Sc8Co2Ru in C2/m by r²SCAN → unit-cell volume 427.0 Å³, number of formula units Z 2
Hg5SSe2Te2 in R3m by GGA-PBE → unit-cell volume (hexagonal axes) 973.1 Å³, number of atoms in the cell 30
HfZrNi2 in Amm2 by GGA-PBEsol → unit-cell volume 127.5 Å³, number of atoms in the cell 8
NaGaVO4 in I-4 by MACE-MPA-0 (machine-learned potential) → unit-cell volume (Z = 2) 223.8 Å³